formula, functional, unit cell volume (Z = 2) [Å³], volume per atom [Å³]
monoclinic KClO3, DFT-PBE, 189.2, 18.92